DFT results

Crystal	Space group	Method	Remark	Result
KNaTeBrCl5	P1	PBEsol	-	volume of the conventional unit cell 286.8 Å³; number of formula units Z 1
SnCd$_5$S$_4$Se$_2$	P$\bar{3}$m1, No. 164	r2SCAN	-	unit-cell volume 262.2 Å³; number of atoms in the cell 12; volume per atom 21.85 Å³
Sn$_3$MoSe$_8$	P3m1, No. 156	rev-vdW-DF2	-	unit cell volume (12 atoms) 298.4 Å³
InLaCs$_2$I$_6$	P4/mmm, No. 123	r2SCAN	-	conventional cell volume (Z = 1) 543.5 Å³; volume per atom 54.35 Å³
Ti$_4$RhN$_3$	I4mm, No. 107	r2SCAN	-	unit cell volume (Z = 2) 175.0 Å³
Ti$_2$Si$_3$	Fdd2, No. 43	r2SCAN	-	cell volume V (Z = 8) 562.0 Å³; volume per atom 14.05 Å³
FePtCo	Imm2	PBE	-	cell volume V 78.41 Å³; number of formula units Z 2
Ti$_2$ZnSrN$_4$	P4mm, No. 99	r2SCAN	-	volume of the unit cell (Z = 1) 107.8 Å³
Ir$_6$CrMn	P$\bar{6}$m2, No. 187	HSE06	doubtful	unit cell volume 111.4 Å³; number of atoms in the cell 8
SnAuU	P$\bar{6}$m2, No. 187	r2SCAN	-	cell volume (3 atoms) 72.93 Å³; volume per atom 24.31 Å³
CoNi3Ag4	R3m	PBEsol	-	unit-cell volume (hexagonal axes, Z = 3) 327.5 Å³; volume per atom 13.65 Å³
ThHfO4	C2/c	r2SCAN	-	volume of the unit cell 325.4 Å³; number of atoms in the cell 24
Co$_4$Na$_7$O$_{12}$	C2, No. 5	r2SCAN	-	unit cell volume (Z = 2) 462.3 Å³
Ti2V2AlC2N	P63/mmc	r2SCAN	-	volume of the unit cell 173.6 Å³; number of formula units Z 2
rutile SnO$_2$	P4$_2$/mnm, No. 136	r2SCAN	-	unit-cell volume 72.52 Å³; number of formula units Z 2; volume per atom 12.09 Å³
Ga$_2$Au$_2$ZrSc	P$\bar{6}$m2, No. 187	r2SCAN	-	volume of the unit cell (6 atoms) 110.2 Å³
Cu2CdPbS4	P4mm	rev-vdW-DF2	-	volume of the conventional unit cell (8 atoms) 170.9 Å³
UCa$_3$N$_4$	I4/mmm, No. 139	HSE06	-	volume of the conventional unit cell 234.2 Å³; number of atoms in the cell 16
Pt$_6$TiCa	P4/mmm, No. 123	r2SCAN	-	cell volume V 127.5 Å³; number of atoms in the cell 8
In$_4$P$_3$As	P3m1, No. 156	PBEsol	-	unit cell volume 208.5 Å³; number of formula units Z 1
Ga$_3$Fe$_3$Mn$_2$	Cm, No. 8	r2SCAN	-	cell volume V 210.1 Å³; number of atoms in the cell 16
Al$_2$Co$_4$TaSc	P4/mmm, No. 123	r2SCAN	-	volume of the conventional unit cell (8 atoms) 105.5 Å³
CsCl-type AuLi	-	SevenNet-l3i5 (machine-learned potential)	-	unit cell volume (2 atoms) 30.89 Å³
AgO$_2$	Pa$\bar{3}$, No. 205	r2SCAN	-	conventional cell volume (Z = 4) 129.2 Å³